First-principles data

Ba2Ti2N3F3 (No. 8) by PBE → volume of the conventional unit cell (20 atoms) 302.5 Å³, volume per atom 15.12 Å³
Pb4Al2TaNbO12 (No. 139) by SevenNet-l3i5 (machine-learned potential) → volume of the unit cell (40 atoms) 505.6 Å³
AlZr2Sn (No. 139) by MACE-MPA-0 (machine-learned potential) → volume of the unit cell 167.0 Å³, number of formula units Z 2
Y7Sc3Ge6 (No. 189) by PBE → cell volume 383.8 Å³, number of atoms in the cell 16
ScGe4Te2 (No. 166) by r2SCAN → unit cell volume (hexagonal axes, Z = 6) 1131 Å³
As2CuO4 (No. 130) by HISS (remark: not the ground state) → volume of the conventional unit cell 367.1 Å³, number of formula units Z 4, volume per atom 13.11 Å³
Cd3STe2 (No. 157) by BLYP → unit-cell volume 417.4 Å³, number of formula units Z 2
Rb2Cu2SnTe4 (No. 72) by r2SCAN+rVV10 → cell volume V 1159 Å³, number of formula units Z 4
Er3Al5O12 (erbium aluminum garnet) (No. 230) by r2SCAN → volume of the unit cell 1699 Å³, number of atoms in the cell 160
Hf4IrRhCo2 (Amm2) by MACE-MPA-0 (machine-learned potential) → volume of the unit cell 273.3 Å³, number of formula units Z 2, volume per atom 17.08 Å³
Pd8Pt2Ag (No. 12) by r2SCAN → unit cell volume 334.0 Å³, number of formula units Z 2
Ba2SrV2O8 (No. 166) by PET-OMat-S+D3(BJ) (machine-learned potential) → conventional cell volume (hexagonal axes) 614.4 Å³, number of atoms in the cell 39, volume per atom 15.75 Å³
FeCo4Ni (No. 156) by MEAM (force field) → cell volume V 66.97 Å³, number of formula units Z 1, volume per atom 11.16 Å³
CuBSSe (Cc) by SevenNet-l3i5 (machine-learned potential) → unit-cell volume 250.7 Å³, number of formula units Z 4
In4As3P (No. 215) by PET-OMat-S+D3(BJ) (machine-learned potential) → unit cell volume 222.6 Å³, number of formula units Z 1, volume per atom 27.82 Å³
Cs4GaVAs4 (No. 23) by PET-OMat-S (machine-learned potential) → volume of the unit cell 749.1 Å³, number of formula units Z 2
cubic strontium fluoride (No. 225) by PBEsol → volume of the unit cell 190.9 Å³, number of formula units Z 4, volume per atom 15.91 Å³
Na3Sb (Pmm2) by PBEsol → unit cell volume (4 atoms) 110.8 Å³
Ga4PAs3 (No. 156) by PBE → conventional cell volume (8 atoms) 183.8 Å³
BaSr(O2)2 (No. 12) by r2SCAN → unit cell volume 192.7 Å³, number of atoms in the cell 12
KTl2Cl3 (No. 65) by r2SCAN → unit cell volume (12 atoms) 372.5 Å³, volume per atom 31.04 Å³
CdPb2SnTe3S (No. 6) by PBEsol → cell volume V 235.8 Å³, number of atoms in the cell 8, volume per atom 29.48 Å³
GaInNSb (No. 156) by rVV10 → unit cell volume (12 atoms) 253.6 Å³
GaAlO3 (R3c) by SevenNet-l3i5 (machine-learned potential) → volume of the unit cell (hexagonal axes) 281.3 Å³, number of formula units Z 6, volume per atom 9.376 Å³
MgCd3S4 (No. 12) by SevenNet-l3i5 (machine-learned potential) → unit cell volume (16 atoms) 323.2 Å³, volume per atom 20.20 Å³
Cs3Sb2I9 (P-3m1) by revPBE → unit-cell volume 787.6 Å³, number of formula units Z 1
brannerite-type cadmium metavanadate by PBEsol → cell volume 212.0 Å³, number of formula units Z 2
Cd2MgHgS2Te2 (Cm) by PBEsol → volume of the unit cell 1389 Å³, number of formula units Z 6
Cd2AuGaO4 (No. 164) by r2SCAN → cell volume V 112.1 Å³, number of formula units Z 1
InGaAl2O6 (Cm) by LDA → unit cell volume 202.1 Å³, number of formula units Z 2, volume per atom 10.11 Å³
CsZr3F13 (P63mc) by r2SCAN+rVV10 → cell volume V (Z = 4) 1017 Å³, volume per atom 14.96 Å³
Ta3S2 (I4/mmm) by rVV10 → volume of the unit cell 181.3 Å³, number of atoms in the cell 10